| crystal | symmetry | functional | enthalpy of formation [eV/atom] |
|---|---|---|---|
| LiCa2Si2 | P4/mbm | r2SCAN | -0.43 |
| Ru2VGa | I4/mmm | r2SCAN | -0.52 |
| Ca2CdS3 | P-3m1 | r²SCAN+rVV10 | -1.89 |
| Lu2ZrO5 | I-4m2, #119 | r2SCAN | -3.68 |